According to r²SCAN, scandium molybdenum boride (ScMo2B2) [P4/mbm, tetragonal] has a ΔE_hull of 82 meV per atom, a cohesive energy per atom of 5.99 eV atom⁻¹, a D(E_F) of 0.34 per eV per atom, a Sommerfeld parameter γ from the bare DOS at E_F of 4.00 mJ/(mol K²) and a mass density of 7.22 g/cm3.
According to r²SCAN+U, Mo2O4(PO4) [P212121] has a ΔE_hull of 22 meV per atom, a D(E_F) of 0.07 per eV per atom, a Sommerfeld parameter γ from the bare DOS at E_F of 1.8 mJ/(mol K²) and a mass density of 3.87 g/cm3.
At the r²SCAN level, cerium iron carbide (Ce2Fe17C3) [R-3m, rhombohedral] shows a ΔE_hull of 60 meV per atom, a cohesive energy per atom of 5.03 eV atom⁻¹, a D(E_F) of 0.63 per eV per atom, a Sommerfeld parameter γ from the bare DOS at E_F of 32.6 mJ/(mol K²) and a mass density of 7.52 g/cm3.
According to r²SCAN, Sc4MgPtCu2 [R-3m] has a ΔE_hull of 54 meV per atom, a cohesive energy per atom of 4.39 eV atom⁻¹, a D(E_F) of 0.67 per eV per atom, a Sommerfeld parameter γ from the bare DOS at E_F of 12.56 mJ/(mol K²), a mass density of 5.90 g/cm3 and a formation energy E_f calculated with spin–orbit coupling (SOC) of -0.476 eV atom⁻¹.
According to r²SCAN, the Ni-Pd-Pt compound Ni4PdPt [C2/m, monoclinic] has a ΔE_hull of 38 meV per atom, a cohesive energy per atom of 4.76 eV atom⁻¹, a D(E_F) of 1.20 per eV per atom, a Sommerfeld parameter γ from the bare DOS at E_F of 16.98 mJ/(mol K²), a mass density of 12.14 g/cm3 and a formation energy E_f calculated with spin–orbit coupling (SOC) of -0.025 eV atom⁻¹.
At the r²SCAN level, the Zr-Nb-Rh compound ZrNb2Rh5 [Pbam, orthorhombic] shows a ΔE_hull of 86 meV per atom, a cohesive energy per atom of 6.27 eV atom⁻¹, a D(E_F) of 0.70 per eV per atom, a Sommerfeld parameter γ from the bare DOS at E_F of 13.20 mJ/(mol K²) and a mass density of 10.45 g/cm3.
According to r²SCAN, the Pd-Ag compound Pd3Ag7 [C2/m, monoclinic] has a ΔE_hull of 1 meV per atom, a cohesive energy per atom of 3.31 eV atom⁻¹, a D(E_F) of 0.25 per eV per atom, a Sommerfeld parameter γ from the bare DOS at E_F of 5.9 mJ/(mol K²) and a mass density of 10.83 g/cm3.
At the r²SCAN level, the Ta-Pd-Pt compound TaPd3Pt4 [I4/mmm, tetragonal] shows a ΔE_hull of 3 meV per atom, a cohesive energy per atom of 5.81 eV atom⁻¹, a D(E_F) of 0.61 per eV per atom, a Sommerfeld parameter γ from the bare DOS at E_F of 11.44 mJ/(mol K²), a mass density of 17.35 g/cm3 and a formation energy E_f calculated with spin–orbit coupling (SOC) of -0.430 eV atom⁻¹.